{"compound": "NaB3N", "space_group": "P-3m1", "method": "r²SCAN, harmonic, at constant volume", "harmonic heat capacity CV at 298 K (r2SCAN) [J/(mol K)]": 67.0}
{"compound": "V2O2(CN2)", "space_group": "P-3m1", "method": "r2SCAN", "constant-volume heat capacity at 50 K [J/(mol K)]": 7.7, "constant-volume heat capacity at 100 K [J/(mol K)]": 37.1, "constant-volume heat capacity at 200 K [J/(mol K)]": 88.2, "constant-volume heat capacity at 298 K [J/(mol K)]": 116.9, "constant-volume heat capacity at 600 K [J/(mol K)]": 150.5, "constant-volume heat capacity at 1000 K [J/(mol K)]": 163.1}
{"compound": "Li4BaAg2", "space_group": "P4_2/mnm", "method": "r2SCAN", "energy above hull (E_hull) [meV/atom]": 8, "atomization energy per atom [eV atom⁻¹]": 2.15, "DOS at the Fermi level [per eV per atom]": 0.56, "bare electronic specific heat coefficient γ [mJ/(mol K²)]": 9.31, "crystallographic density Dx [g/cm3]": 3.85}
{"compound": "SrAuIn6", "space_group": "P4/mmm", "method": "r2SCAN", "energy above hull (E_hull) [meV/atom]": 10, "atomization energy per atom [eV atom⁻¹]": 2.81, "DOS at the Fermi level [per eV per atom]": 0.32, "bare electronic specific heat coefficient γ [mJ/(mol K²)]": 6.00, "crystallographic density Dx [g/cm3]": 7.50, "formation energy E_f calculated with spin–orbit coupling (SOC) [eV atom⁻¹]": -0.371}
{"compound": "Rh4Ni", "space_group": "R-3m", "system": "(0001) slab, 10.7 Å thick film", "method": "PBEsol+DMFT", "electronic heat capacity coefficient [mJ/(mol K²)]": 31.520}
{"compound": "Sc4Ta2C3S3", "space_group": "C2/c", "method": "r2SCAN", "energy above hull (E_hull) [meV/atom]": 92, "atomization energy per atom [eV atom⁻¹]": 6.71, "DOS at the Fermi level [per eV per atom]": 0.37, "bare electronic specific heat coefficient γ [mJ/(mol K²)]": 10.6, "crystallographic density Dx [g/cm3]": 6.46, "formation energy E_f calculated with spin–orbit coupling (SOC) [eV atom⁻¹]": -1.394}
{"compound": "CeCu2Zn3", "space_group": "P6/mmm", "method": "r2SCAN", "energy above hull (E_hull) [meV/atom]": 0.0, "atomization energy per atom [eV atom⁻¹]": 2.99, "DOS at the Fermi level [per eV per atom]": 0.65, "bare electronic specific heat coefficient γ [mJ/(mol K²)]": 9.24, "crystallographic density Dx [g/cm3]": 7.83}
{"compound": "Rb2KHoF6", "space_group": "P2_1/c", "method": "r2SCAN", "constant-volume heat capacity at 50 K [J/(mol K)]": 91, "constant-volume heat capacity at 100 K [J/(mol K)]": 157, "constant-volume heat capacity at 200 K [J/(mol K)]": 210, "constant-volume heat capacity at 298 K [J/(mol K)]": 229, "constant-volume heat capacity at 600 K [J/(mol K)]": 244, "constant-volume heat capacity at 1000 K [J/(mol K)]": 247}
{"compound": "Rh2Co3", "space_group": "R-3m", "method": "PBEsol+DMFT", "electronic heat capacity coefficient [mJ/(mol K²)]": 60.90}
{"compound": "AlBN2", "space_group": "Pmn2_1", "method": "r2SCAN", "frequency of the lowest Γ-point optical mode (negative values denote imaginary frequencies) [cm^-1]": 295.1, "average linear thermal expansion coefficient at room temperature [×10⁻⁶ K⁻¹]": 3.470, "mean Gruneisen parameter ⟨γ⟩ (300 K)": 1.039, "isobaric heat capacity Cp at room temperature [J/(mol K)]": 50.56, "entropy at 298.15 K [J/(mol K)]": 29.656}
{"compound": "HoNi2P2", "space_group": "I4/mmm", "method": "r2SCAN", "energy above hull (E_hull) [meV/atom]": 0.0, "DOS at the Fermi level [per eV per atom]": 0.29, "bare electronic specific heat coefficient γ [mJ/(mol K²)]": 3.45, "crystallographic density Dx [g/cm3]": 8.32}
{"compound": "K2Sm2IrO7", "space_group": "R-3c", "method": "r2SCAN", "constant-volume heat capacity at 50 K [J/(mol K)]": 55, "constant-volume heat capacity at 100 K [J/(mol K)]": 125, "constant-volume heat capacity at 200 K [J/(mol K)]": 205, "constant-volume heat capacity at 298 K [J/(mol K)]": 245, "constant-volume heat capacity at 600 K [J/(mol K)]": 283, "constant-volume heat capacity at 1000 K [J/(mol K)]": 293}
{"compound": "rock-salt NbC", "space_group": "Fm-3m", "method": "PBEsol with the coupling to phonons", "γ [mJ/(mol K²)]": 3.02, "lab value": "Sommerfeld coefficient 2.84 mJ/(mol K²) (nearly stoichiometric composition)"}
{"compound": "Y2ScAlO6", "space_group": "P21/c", "method": "r2SCAN", "constant-volume heat capacity at 50 K [J/(mol K)]": 18, "constant-volume heat capacity at 100 K [J/(mol K)]": 64, "constant-volume heat capacity at 200 K [J/(mol K)]": 144, "constant-volume heat capacity at 298 K [J/(mol K)]": 188, "constant-volume heat capacity at 600 K [J/(mol K)]": 231, "constant-volume heat capacity at 1000 K [J/(mol K)]": 242}
{"compound": "TaMo7", "space_group": "P4/mmm", "method": "r2SCAN", "energy above hull (E_hull) [meV/atom]": 4, "atomization energy per atom [eV atom⁻¹]": 5.99, "DOS at the Fermi level [per eV per atom]": 0.43, "bare electronic specific heat coefficient γ [mJ/(mol K²)]": 8.16, "crystallographic density Dx [g/cm3]": 11.14, "formation energy E_f calculated with spin–orbit coupling (SOC) [eV atom⁻¹]": -0.070}
{"compound": "glassy boron-nitrogen-hydrogen (46 at.% B, 27 at.% N and 27 at.% H, density 2.744 g/cm³)", "method": "r²SCAN+rVV10", "remark": "a learned potential made the glass; the glass is under strong stress", "lattice vibrational entropy at room temperature [k_B per atom]": 0.523, "E_ZPE [meV/atom]": 195}
{"compound": "SrAg2F8", "space_group": "I422", "method": "r2SCAN", "phonon contribution to the entropy (T = 50 K) [J/(mol K)]": 45, "phonon contribution to the entropy (T = 100 K) [J/(mol K)]": 113, "phonon contribution to the entropy (T = 200 K) [J/(mol K)]": 231, "phonon contribution to the entropy (T = 298 K) [J/(mol K)]": 318, "phonon contribution to the entropy (T = 600 K) [J/(mol K)]": 494, "phonon contribution to the entropy (T = 1000 K) [J/(mol K)]": 629}
{"compound": "TaNb2CN2", "space_group": "Cm", "method": "PBEsol+DMFT", "electronic heat capacity coefficient [mJ/(mol K²)]": 6.348}
{"compound": "Nb3Se4", "space_group": "P6_3/m", "method": "r2SCAN", "phonon contribution to the entropy (T = 50 K) [J/(mol K)]": 17.5, "phonon contribution to the entropy (T = 100 K) [J/(mol K)]": 66.5, "phonon contribution to the entropy (T = 200 K) [J/(mol K)]": 156.8, "phonon contribution to the entropy (T = 298 K) [J/(mol K)]": 219.8, "phonon contribution to the entropy (T = 600 K) [J/(mol K)]": 337.4, "phonon contribution to the entropy (T = 1000 K) [J/(mol K)]": 425.6}
{"compound": "Ca2MoF8", "space_group": "C2/m", "method": "r²SCAN+U", "phonon contribution to the entropy (T = 50 K) [J/(mol K)]": 16, "phonon contribution to the entropy (T = 100 K) [J/(mol K)]": 62, "phonon contribution to the entropy (T = 200 K) [J/(mol K)]": 164, "phonon contribution to the entropy (T = 298 K) [J/(mol K)]": 249, "phonon contribution to the entropy (T = 600 K) [J/(mol K)]": 422, "phonon contribution to the entropy (T = 1000 K) [J/(mol K)]": 559}
{"compound": "AgCrSe2", "space_group": "R3m", "method": "r2SCAN", "constant-volume heat capacity at 50 K [J/(mol K)]": 37.2, "constant-volume heat capacity at 100 K [J/(mol K)]": 67.6, "constant-volume heat capacity at 200 K [J/(mol K)]": 88.8, "constant-volume heat capacity at 298 K [J/(mol K)]": 94.8, "constant-volume heat capacity at 600 K [J/(mol K)]": 98.4, "constant-volume heat capacity at 1000 K [J/(mol K)]": 99.2}
{"compound": "Ca2ZnGe3", "space_group": "Pmm2", "method": "r2SCAN", "energy above hull (E_hull) [meV/atom]": 64, "atomization energy per atom [eV atom⁻¹]": 3.41, "DOS at the Fermi level [per eV per atom]": 0.28, "bare electronic specific heat coefficient γ [mJ/(mol K²)]": 3.96, "crystallographic density Dx [g/cm3]": 4.53}
{"compound": "TiO(SO4)·H2O", "space_group": "P2_12_12_1", "method": "r2SCAN", "phonon contribution to the entropy (T = 50 K) [J/(mol K)]": 13, "phonon contribution to the entropy (T = 100 K) [J/(mol K)]": 42, "phonon contribution to the entropy (T = 200 K) [J/(mol K)]": 102, "phonon contribution to the entropy (T = 298 K) [J/(mol K)]": 154, "phonon contribution to the entropy (T = 600 K) [J/(mol K)]": 276, "phonon contribution to the entropy (T = 1000 K) [J/(mol K)]": 384}
{"compound": "Zr2NiGa3", "space_group": "R-3m", "method": "PBEsol+DMFT", "electronic heat capacity coefficient [mJ/(mol K²)]": 15.420}